First-principles data

RaFe2CmO5 (P4/mmm) / DFT-HSE06 / computed band gap Eg: 0.17 eV
Nd₂O₂S (P3̄m1, No. 164) / r²SCAN shifted to the HSE06 gap (remark: 4f levels left out) / direct absorption onset at α = 1 μm⁻¹: 4.75 eV / computed absorption onset energy minus bandgap: 0.82 eV / direct absorption onset at α = 10 μm⁻¹: 5.11 eV / direct-transition absorption coefficient α(589 nm): 0.00 per μm / ideal solar cell efficiency for a 0.5 μm thick absorber with direct absorption only: 0.0 %
Y₃ScO₆ (R3̄, No. 148) / DFT-r2SCAN / Δa/a (%) per 1% ΔV/V: 0.30 / Δc/c (%) per 1% ΔV/V: 0.40
Zr2WN2 (P4/nmm) / r²SCAN, harmonic / lowest zone-center optical phonon frequency from r2SCAN (imaginary modes shown as negative): 88 cm⁻¹ / r2SCAN frequency of the highest-lying Γ phonon before the LO-TO correction: 606 cm⁻¹ / r2SCAN frequency of the softest cell-doubling mode (imaginary shown as negative): 44 cm⁻¹ / largest imaginary phonon frequency (r2SCAN, given as negative, 0 if none): 0 cm⁻¹ / upper limit of the r2SCAN phonon spectrum: 608 cm⁻¹ / phonon DOS centroid (r2SCAN): 314 cm⁻¹
PaCuPO (P4/nmm, No. 129) / DFT-r2SCAN / D(EF) with spin-orbit interaction: 0.65 per eV per atom
SrMg₇Al₅ (Imm2, No. 44) / DFT-r2SCAN / G-modulus: 31.7 GPa / modulus of elasticity in tension: 78.7 GPa / Poisson's coefficient ν: 0.24 / ρ_calc: 2.35 g/cm^3 / K: 50.3 GPa / universal elastic anisotropy (AU): 0.09
LiAlGe (F4̄3m, No. 216), aluminum antisite on the lithium site, under the most favorable growth conditions for the defect / r²SCAN with HSE06 band edges (remark: further charges may be stable) / defect formation energy of the +2 charge state for EF at the valence band edge: 0.96 eV / defect formation energy of the +1 charge state for EF at the valence band edge: 1.33 eV / defect formation energy of the 0 charge state for EF at the valence band edge: 1.73 eV
FeNi₁₂As₃ (P4/mmm, No. 123) / r²SCAN + spin-orbit coupling / spin-only magnetisation: 0.59 T